DFT results

[r2SCAN] CrPdP (Pnma): cell volume V = 168.8 Å³, number of atoms in the cell = 12
[LDA] TaNbBi2 (Imm2, #44): unit cell volume (8 atoms) = 177.7 Å³, volume per atom = 22.21 Å³
[HSE06] W2Ru4IrPt (Amm2, #38): unit cell volume (Z = 2) = 224.4 Å³
[r2SCAN] Th2O2S (P-3m1, #164): volume of the unit cell (Z = 8) = 726.8 Å³
[r2SCAN] IrAg (P2/m, #10): volume of the unit cell (Z = 40) = 1251 Å³
[r2SCAN] Th4As3S (P2/c, #13): cell volume V (16 atoms) = 419.8 Å³
[r2SCAN] YScCu (I4mm, #107): volume of the unit cell (Z = 2) = 135.0 Å³
[vdW-DF3-opt2] Ni4Zn3Al (I4/mmm, #139): volume of the conventional unit cell (16 atoms) = 187.0 Å³, volume per atom = 11.69 Å³
[PBEsol] nickeline (NiAs) (P63/mmc, #194): unit cell volume (4 atoms) = 55.59 Å³
[PBE] CoSe (Cmcm, #63): volume of the unit cell (Z = 4) = 118.7 Å³
[MACE-MPA-0 (machine-learned potential)] LaNiO2 (R-3m, #166): volume of the conventional unit cell (hexagonal axes) = 226.7 Å³, number of atoms in the cell = 12, volume per atom = 18.89 Å³
[r2SCAN] Pr3Ga5O12 garnet: unit cell volume = 1995 Å³, number of formula units Z = 8
[PBE] L21 TiMnRh2: unit cell volume = 232.0 Å³, number of formula units Z = 4
[r2SCAN] La3O4F (R-3m, #166): unit cell volume (hexagonal axes, 48 atoms) = 778.1 Å³, volume per atom = 16.21 Å³
[PBEsol] Mg3Ag4Al (I4/mmm, #139): unit cell volume (16 atoms) = 273.9 Å³
[PBEsol] LiTi8O13 (R-3, #148): volume of the conventional unit cell (hexagonal axes) = 707.9 Å³, number of formula units Z = 3
[PET-OMat-S (machine-learned potential)] MnP-type FeP (Pnma): volume of the conventional unit cell = 90.54 Å³, number of atoms in the cell = 8, volume per atom = 11.32 Å³
[SevenNet-0 (machine-learned potential)] LiGaSeS (I212121, #24): volume of the unit cell = 356.3 Å³, number of formula units Z = 4, volume per atom = 22.27 Å³
[PBEsol] AuHgH3 (Pm-3m): cell volume = 55.94 Å³, number of atoms in the cell = 5
[SevenNet-l3i5 (machine-learned potential)] NbWRu2Rh2 (Imm2, #44): cell volume V (12 atoms) = 185.8 Å³
[r2SCAN+rVV10] Mg3Sb2 (Ia-3): volume of the unit cell (Z = 16) = 2336 Å³
[r2SCANh] In4NP2As (Pm, #6): volume of the unit cell = 185.9 Å³, number of atoms in the cell = 8
[vdW-DF2] gamma-glycine (C2H5O2N): unit cell volume (Z = 3) = 246.3 Å³
[r2SCAN] CaNi2Si3 (I4/mmm, #139): unit cell volume = 367.2 Å³, number of atoms in the cell = 24